Crystal & Symmetry & Theory & Remark & Bulk over shear modulus & Longitudinal sound speed [km/s] & Transverse sound speed [km/s] & Mean sound speed [km/s] & Debye temperature [K] & Minimum lattice thermal conductivity [W/(m K)] \\
\hline
Zn7Ga5 & C2/m, no. 12 & r2SCAN & metallic, and in good metals electrons carry most of the heat & 3.97 & 3.68 & 1.60 & 1.81 & 214 & 0.61 \\
Mn5GaSe8 & F-43m, no. 216 & r2SCAN & metallic, and in good metals electrons carry most of the heat & 3.47 & 4.11 & 1.87 & 2.11 & 224 & 0.55 \\
La4Ni3Rh & Pmm2 & r2SCAN & metallic, and in good metals electrons carry most of the heat & 4.41 & 3.24 & 1.35 & 1.53 & 160 & 0.41 \\
WPt2Ag & P4/mmm & r2SCAN & metallic, and in good metals electrons carry most of the heat & 2.35 & 4.29 & 2.24 & 2.50 & 297 & 0.78 \\
TiTa2O6 & C2/m, no. 12 & r²SCAN+U & - & 2.39 & 6.76 & 3.50 & 3.92 & 516 & 1.5 \\
Hf3Zr2P2 & C2/m, no. 12 & r2SCAN & metallic, and in good metals electrons carry most of the heat & 2.68 & 4.41 & 2.20 & 2.47 & 275 & 0.68 \\
VPt2Ag & P4/mmm, no. 123 & r2SCAN & metallic, and in good metals electrons carry most of the heat & 2.47 & 4.30 & 2.21 & 2.47 & 297 & 0.79 \\
Sr2PdPtN2 & Pmmm, no. 47 & r2SCAN & metallic, and in good metals electrons carry most of the heat & 2.21 & 4.66 & 2.47 & 2.76 & 309 & 0.76 \\